Calculated properties

| crystal | space group | case | functional | result |
|---|---|---|---|---|
| AgRuO3 | R-3, rhombohedral | - | r²SCAN | isochoric heat capacity (50 K) 24.5 J/(mol K); isochoric heat capacity (100 K) 47.5 J/(mol K); isochoric heat capacity (200 K) 81.5 J/(mol K); isochoric heat capacity (298 K) 99.5 J/(mol K); isochoric heat capacity (600 K) 117.0 J/(mol K); isochoric heat capacity (1000 K) 122.0 J/(mol K) |
| TlBS2 | R-3m, rhombohedral | - | r²SCAN | vibrational entropy (50 K) 27.6 J/(mol K); vibrational entropy (100 K) 53.6 J/(mol K); vibrational entropy (200 K) 93.2 J/(mol K); vibrational entropy (298 K) 122.8 J/(mol K); vibrational entropy (600 K) 184.4 J/(mol K); vibrational entropy (1000 K) 233.2 J/(mol K) |
| Sr2IrPdN2 | Pmmm, orthorhombic | - | PBEsol+DMFT | electronic heat capacity coefficient γ 7.830 mJ/(mol K²) |
| Sr16Ru15O48 | P-1, triclinic | - | r²SCAN | energy above hull 12 meV/atom; cohesive energy 5.34 eV/atom; states at Fermi level 0.18 per eV per atom; unenhanced Sommerfeld coefficient 34.0 mJ/(mol K²); density 6.31 g/cm³ |
| Nb2VGa2 | P4/mbm, tetragonal | - | r²SCAN | energy above hull 51 meV/atom; cohesive energy 4.99 eV/atom; states at Fermi level 0.44 per eV per atom; unenhanced Sommerfeld coefficient 5.20 mJ/(mol K²); density 7.82 g/cm³ |
| Ca2Au3Ga5 | Cmc21 | - | r²SCAN | energy above hull 19 meV/atom; cohesive energy 3.43 eV/atom; states at Fermi level 0.34 per eV per atom; unenhanced Sommerfeld coefficient 8.1 mJ/(mol K²); density 8.77 g/cm³; formation energy with spin-orbit coupling -0.586 eV/atom |
| SrZn2In2 | I4/mmm, tetragonal | - | r²SCAN | energy above hull 24 meV/atom; cohesive energy 2.30 eV/atom; states at Fermi level 0.36 per eV per atom; unenhanced Sommerfeld coefficient 4.25 mJ/(mol K²); density 6.31 g/cm³ |
| AlInNb2O8 | Cm, monoclinic | - | PET-OMAD-S (machine-learned potential) | mean linear thermal expansion coefficient at 300 K 2.402 10⁻⁶/K; mean Grüneisen parameter at 300 K 0.500; heat capacity at constant pressure at 300 K 225.5 J/(mol K); entropy at 298.15 K 226.6 J/(mol K) |
| MgHg3O4 | C2, monoclinic | - | PET-MAD, harmonic, at constant volume, on a structure that the potential relaxed and DFT didn't | harmonic heat capacity at 298 K by a learned potential 165.6 J/(mol K) |
| Ba2Pt2In | Immm, orthorhombic | - | r²SCAN | energy above hull 63 meV/atom; cohesive energy 4.36 eV/atom; states at Fermi level 0.58 per eV per atom; unenhanced Sommerfeld coefficient 6.80 mJ/(mol K²); density 9.33 g/cm³; formation energy with spin-orbit coupling -0.754 eV/atom |
| K3V(O2)4 (potassium tetraperoxovanadate) | I-42m, tetragonal | - | r²SCAN | vibrational entropy (50 K) 32 J/(mol K); vibrational entropy (100 K) 96 J/(mol K); vibrational entropy (200 K) 208 J/(mol K); vibrational entropy (298 K) 294 J/(mol K); vibrational entropy (600 K) 475 J/(mol K); vibrational entropy (1000 K) 620 J/(mol K) |
| K2LiMnAs2 | Ibam | - | r2SCAN+rVV10 | energy above hull 14 meV/atom; cohesive energy 2.84 eV/atom; states at Fermi level 0.21 per eV per atom; unenhanced Sommerfeld coefficient 2.94 mJ/(mol K²); density 3.25 g/cm³ |
| Mg2InSb2 | P-3m1, trigonal | - | r2SCAN+rVV10 | energy above hull 94 meV/atom; cohesive energy 2.66 eV/atom; states at Fermi level 0.32 per eV per atom; unenhanced Sommerfeld coefficient 3.80 mJ/(mol K²); density 4.89 g/cm³; formation energy with spin-orbit coupling -0.288 eV/atom |
| SnV2S5Te | P3m1, trigonal | on the lattice of SnMo2S5Te | PBEsol+DMFT | electronic heat capacity coefficient γ 39.222 mJ/(mol K²) |
| BaMg2NiGa | P4/mmm, tetragonal | - | r²SCAN | energy above hull 83 meV/atom; cohesive energy 2.81 eV/atom; states at Fermi level 0.28 per eV per atom; unenhanced Sommerfeld coefficient 3.35 mJ/(mol K²); density 4.43 g/cm³ |
| ScCu2Zn10 | Fmmm, orthorhombic | - | r²SCAN | energy above hull 8 meV/atom; cohesive energy 2.23 eV/atom; states at Fermi level 0.35 per eV per atom; unenhanced Sommerfeld coefficient 10.7 mJ/(mol K²); density 7.41 g/cm³ |